Simulation summary

## Pb2CuWO6 (space group C2/m)
HSE06 results
remark: another spin order may be lower
total magnetic moment: 1.0 μB/formula unit

## WCr₅Ir₆ (space group P2/m)
r2SCAN results
total magnetic moment: 0.00 μB/formula unit